DFT results

As measured, Zn2SiO4 (willemite, R-3) has a band gap of 5.4 eV. r²SCAN0 gives zinc orthosilicate (Zn2SiO4) (I-42m) a theoretical smallest direct gap of 6.268 eV.
r²SCAN+rVV10 gives La4PSe3 (I4/mmm) an elastic constant (C11) of 189 GPa, an elastic constant (C12) of 21.6 GPa, an elastic constant (C13) of 21.5 GPa, an elastic constant (C33) of 185 GPa, an elastic constant (C44) of 24.3 GPa and an elastic constant (C66) of 25.0 GPa.